DFT results

Compound & Symmetry & System & Functional & Result \\
\hline
Sr$_2$PaN$_3$(010) & Fddd, orthorhombic & - & r²SCAN+rVV10 & E$_{surf}$ 0.9 J m-2 \\
Y6AmO12 & R-3 & - & r²SCAN shifted to the HSE06 gap & n(E ⊥ c) at 589 nm 2.34; c-axis refractive index at 589 nm 2.26 \\
Ba$_3$Sc$_2$O$_6$ & I4/mmm, tetragonal & - & r2SCAN meta-GGA & K/G 2.10; compressional wave velocity 5.56 km s⁻¹; transverse elastic wave velocity v$_t$ 3.00 km s⁻¹; average acoustic velocity 3.35 km s⁻¹; θ$_D$ 390 K; κ$_L$,min 0.98 W/m-K \\
Sr(SCN)$_2$ (strontium thiocyanate) & C2/c, monoclinic & - & r2SCAN meta-GGA & C$_{44}$ 18.4 GPa; C$_{55}$ 12.8 GPa; C$_{66}$ 24.2 GPa; C$_{15}$ -7.9 GPa; C$_{25}$ -6.6 GPa; C$_{35}$ -6.4 GPa \\
Cs$_2$S$_3$O$_{10}$ & C2/c, monoclinic & - & HSE06 hybrid DFT & calculated smallest direct gap 7.22 eV \\
BaGa2B2O7 & Cmcm & electrons & r²SCAN + SOC & peak thermoelectric power factor per relaxation time at 300 K 2.8 ×10¹⁰ W/(m K² s); peak thermoelectric power factor per relaxation time at 600 K 7.6 ×10¹⁰ W/(m K² s); peak thermoelectric power factor per relaxation time at 900 K 14 ×10¹⁰ W/(m K² s) \\
La$_8$ZnAl$_2$ & Immm, orthorhombic & - & r2SCAN meta-GGA & 5d orbital population per La atom (occupied states) 2.4; DOS-weighted average of E − E$_F$ over occupied La 5d states -1.20 eV; 4f orbital population per La atom (occupied states) 0.1; DOS-weighted average of E − E$_F$ over occupied La 4f states -0.83 eV; 3d orbital population per Zn atom (occupied states) 9.9; DOS-weighted average of E − E$_F$ over occupied Zn 3d states -6.91 eV \\
As$_2$Se$_3$ (arsenic(III) selenide) & C2/m, monoclinic & point defect F$_\text{Se}$, Wyckoff position 4i (0.27, 0, 0.33) & DD-RSH-CAM & (+/-) transition level above the valence band 0.66 eV; (+/-) transition level below the conduction band 0.22 eV \\
cubic Cs$_4$Pa$_3$S$_{12}$U & Im$\bar{3}$m & - & r²SCAN+rVV10 & magnetic moment per atom 0.0 μB/atom \\
Hf$_3$Zn$_4$Ga$_2$ & C2/m, monoclinic & - & r2SCAN meta-GGA & D(E$_F$) 0.34 per eV per atom \\
CuPt$_2$F$_{12}$ & P$\bar{1}$, triclinic & - & r²SCAN+rVV10 & C$_{44}$ 20.3 GPa; C$_{55}$ 21.0 GPa; C$_{66}$ 22.3 GPa; C$_{14}$ -4.8 GPa; C$_{15}$ -3.4 GPa; C$_{16}$ 1.9 GPa \\
MgTiIrTl & F-43m & - & DFT (PBEsol) & K$_0$ 143 GPa \\